Computed values

| crystal | symmetry | theory | result |
|---|---|---|---|
| KMgP | P4/nmm, no. 129 | r²SCAN | energy above the convex hull 0.0 meV/atom; E_coh 2.79 eV atom⁻¹; mass density 2.09 g/cm^3 |
| Cs3Ti2Br9 | Cmc21, no. 36 | r2SCAN+U+rVV10 | energy above the convex hull 0.0 meV/atom; mass density 4.33 g/cm^3 |
| Ra2LaMoO6 | C2/m | r2SCAN+U | energy above the convex hull 0.0 meV/atom; mass density 7.86 g/cm^3; spin-orbit-corrected formation energy per atom -2.935 eV atom⁻¹ |
| MgFeSnF6 | C2 | r2SCAN+U | energy above the convex hull 69 meV/atom; mass density 4.08 g/cm^3; spin-orbit-corrected formation energy per atom -2.862 eV atom⁻¹ |
| Th(CO3)2 | C2/c | r²SCAN | energy above the convex hull 0.0 meV/atom; E_coh 6.63 eV atom⁻¹; mass density 5.49 g/cm^3; spin-orbit-corrected formation energy per atom -2.381 eV atom⁻¹ |
| C8H18Cd2Cl4N2O6 | P21/c | r2SCAN+rVV10 | energy above the convex hull 119 meV/atom; E_coh 4.14 eV atom⁻¹; mass density 2.42 g/cm^3 |
| CsCeNiS3 | Cmcm, no. 63 | r2SCAN+rVV10 | energy above the convex hull 18 meV/atom; E_coh 4.79 eV atom⁻¹; mass density 4.51 g/cm^3 |
| AgScSnTe3 | P21/m, no. 11 | r2SCAN+rVV10 | energy above the convex hull 51 meV/atom; E_coh 3.73 eV atom⁻¹; mass density 6.48 g/cm^3; spin-orbit-corrected formation energy per atom -0.657 eV atom⁻¹ |
| USe2Cl2 | C2/m | r2SCAN+rVV10 | energy above the convex hull 0.0 meV/atom; E_coh 4.41 eV atom⁻¹; mass density 5.54 g/cm^3; spin-orbit-corrected formation energy per atom -1.598 eV atom⁻¹ |
| Rb3PuV2O8 | P-3m1 | r²SCAN | energy above the convex hull 7 meV/atom; E_coh 5.39 eV atom⁻¹; mass density 4.82 g/cm^3; spin-orbit-corrected formation energy per atom -2.703 eV atom⁻¹ |
| CaCd3I8 | R-3m, no. 166 | r2SCAN+rVV10 | energy above the convex hull 10 meV/atom; E_coh 2.47 eV atom⁻¹; mass density 5.20 g/cm^3; spin-orbit-corrected formation energy per atom -0.969 eV atom⁻¹ |
| NaCoCrF6 | P-31c, no. 163 | r2SCAN+U | energy above the convex hull 7 meV/atom; mass density 3.63 g/cm^3 |